DFT results

When Sn₆S₅ (space group C2/m, monoclinic) is calculated with CHGNet 0.3.0 (machine-learned potential) (remark: doubtful: it relaxed to a cell whose proportions differ from the given one's by over 8%), the cell volume V is 572.7 Å³ and the number of formula units Z is 2. We ran r2SCAN on TmAu₃Al₇ (space group R-3c, rhombohedral) and found that its unit cell volume (hexagonal axes, Z = 6) is 1166 Å³ and its volume per atom is 17.67 Å³. When MgBe₂Se₃ (space group Cc, monoclinic) is calculated with r2SCAN, the cell volume V (Z = 4) is 478.1 Å³. We ran PBEsol on TiSi₂C₃ (space group P3m1, trigonal) and found that its cell volume is 66.95 Å³ and its number of atoms in the cell is 6. When MoRu₂Al (space group P4/mmm, tetragonal) is calculated with SCAN+rVV10, the unit-cell volume (4 atoms) is 54.81 Å³ and the volume per atom is 13.70 Å³. We ran PBE on polar orthorhombic hafnium dioxide (space group Pca2₁, orthorhombic) and found that its unit cell volume (12 atoms) is 135.1 Å³. We ran vdW-DF2 on Fe (space group Fm-3m) (remark: doubtful) and found that its unit cell volume (4 atoms) is 43.55 Å³ and its volume per atom is 10.89 Å³. We ran r2SCAN on Li₄HfS₄ (space group C2/m, monoclinic) and found that its unit-cell volume (Z = 2) is 342.9 Å³. When ordered NaAgSe₀.₅Te₀.₅ (space group P-6m2, hexagonal) is calculated with PBEsol, the unit cell volume (6 atoms) is 142.1 Å³. We ran r2SCAN+rVV10 on K2SnSe3 (space group P-1) and found that its unit cell volume (12 atoms) is 391.3 Å³. We ran EAM (force field) on Ti₂Ag (space group Cmmm, orthorhombic) and found that its cell volume is 214.9 Å³, its number of atoms in the cell is 12 and its volume per atom is 17.91 Å³. When Cd₄ZnS₂Se₃ (space group Imm2, orthorhombic) is calculated with PBEsol, the unit-cell volume is 510.4 Å³ and the number of formula units Z is 2. We ran SevenNet-0 (machine-learned potential) on MgSeO₄ (magnesium selenate) (space group I-4, tetragonal) and found that its unit cell volume (12 atoms) is 234.7 Å³ and its volume per atom is 19.56 Å³. We ran r2SCAN on InGaSb2 (space group P3m1) and found that its unit cell volume is 128.2 Å³ and its number of atoms in the cell is 4. When Hf2H (space group P3m1) is calculated with rev-vdW-DF2, the volume of the conventional unit cell (Z = 1) is 47.07 Å³. When WNi₃ (space group P6₃/mmc, hexagonal) is calculated with EAM (force field), the volume of the unit cell (Z = 2) is 93.89 Å³ and the volume per atom is 11.74 Å³.